{"compound": "LuFrSe2", "space_group": "#166", "method": "SCAN+rVV10", "cell volume (hexagonal axes, 12 atoms) [Å³]": 376.0}
{"compound": "SnRh", "space_group": "#191", "method": "DFT-r2SCAN", "volume of the unit cell (Z = 3) [Å³]": 116.4}
{"compound": "KPrGeSe4", "space_group": "P21", "method": "DFT-PBE", "volume of the unit cell (Z = 2) [Å³]": 436.9}
{"compound": "CoRu3NbHf3", "space_group": "#38", "method": "DFT-r2SCAN", "unit-cell volume [Å³]": 260.9, "number of formula units Z": 2}
{"compound": "Hg2C", "space_group": "Fm-3m", "method": "DFT-r2SCAN", "conventional cell volume [Å³]": 216.2, "number of formula units Z": 4}
{"compound": "HfZrNb2Si4", "space_group": "Pmm2", "method": "MACE-MPA-0 (machine-learned potential)", "unit-cell volume (8 atoms) [Å³]": 134.0}
{"compound": "TcReHf", "space_group": "#74", "method": "DFT-r2SCAN", "unit cell volume [Å³]": 203.0, "number of atoms in the cell": 12}
{"compound": "BaPd(IO3)4", "space_group": "P1", "method": "revTPSS", "conventional cell volume [Å³]": 304.0, "number of formula units Z": 1, "volume per atom [Å³]": 16.89}
{"compound": "CaGe4O9", "space_group": "C2", "method": "DFT-r2SCAN", "cell volume (28 atoms) [Å³]": 387.5}
{"compound": "ZrO2", "space_group": "P42/nmc", "method": "MS1", "unit cell volume (6 atoms) [Å³]": 68.72}
{"compound": "ScCsP2O7", "space_group": "#160", "method": "DFT-r2SCAN", "cell volume (hexagonal axes, Z = 3) [Å³]": 506.6}
{"compound": "MnN", "space_group": "#139", "method": "TM", "unit-cell volume (4 atoms) [Å³]": 35.45, "volume per atom [Å³]": 8.862}
{"compound": "W2Ge3", "space_group": "#139", "method": "DFT-PBEsol", "unit cell volume [Å³]": 149.7, "number of atoms in the cell": 10}
{"compound": "InLiCs2F6", "space_group": "#164", "method": "DFT-r2SCAN", "unit cell volume (10 atoms) [Å³]": 183.7}
{"compound": "Cu2RuSc3", "space_group": "#123", "method": "PET-OMat-S (machine-learned potential)", "volume of the unit cell [Å³]": 102.0, "number of formula units Z": 1}
{"compound": "AuKSe2", "space_group": "#127", "method": "DFT-HSE06", "cell volume V (8 atoms) [Å³]": 229.2, "volume per atom [Å³]": 28.65}